DFT results

Q: What does PBEsol+DMFT give for cubic NbCo$_{2}$Sn?
A: The calculated E$_{gap}$ is 0.0 eV.

Task: estimate the HSE06 result for ordered Hg$_{0.5}$Zn$_{0.5}$Se (space group Cm) (-0.75% uniaxial strain along [11-20]).
Answer: calculated E$_{gap}$ 0.7 eV